Simulation summary

compound	space group	method	result
ScZrIn	P63/mmc	DFT-r2SCAN	colour CIELAB (L*) 73; colour CIELAB (a*) 0.00; colour CIELAB (b*) 1; colour CIELAB (C*) 1
KNaCdSe2	No. 119	r2SCAN+D3(BJ)	lowest optical phonon at the zone centre (negative if imaginary) 53.82 cm⁻¹; mean electronic relative permittivity 4.816; long-wavelength refractive index (mean over directions) 2.195